DFT results

Calculations on TaGaSr2O6 (#87) with PET-OMAD-S (machine-learned potential) yield a volume of the unit cell (20 atoms) of 243.6 Å³.
With SevenNet-0 (machine-learned potential), we obtain for ordered YScHf0.5Zr0.5O5 (#8) a volume of the unit cell (32 atoms) of 476.7 Å³.